We ran PBE+U on Sr4CoVO8 [Pmmn] and found that its net magnetic moment is 0.2 μB per atom.
We ran r²SCAN on PaFe2B6 [Immm] and found that its plasma frequency is 2.72 eV, its rms Fermi velocity is 2.78 ×10⁵ m/s, its resistivity times mean free path is 20.0 ×10⁻¹⁶ Ω m², its lowest plasma frequency is 2.66 eV, its highest plasma frequency is 2.75 eV and its resistivity times mean free path along best axis is 19.2 ×10⁻¹⁶ Ω m².
We ran r²SCAN on Ta4Nb5In(101) [P4/mmm] (TaNb-terminated, with TaNb and NbIn beneath) and found that its tensile surface stress averaged over directions is 1.6 N/m.
We ran r2SCAN + spin-orbit coupling on CrNi2Pt [P4/mmm] and found that its magnetic anisotropy constant is 7.29 MJ/m³, its magnetic anisotropy energy is 2.3 meV per magnetic atom, its magnetic anisotropy field is 35 T, its magnetic hardness parameter is 5.74, its bound on the energy product is 55 kJ/m³ and its spin magnetisation is 0.53 T.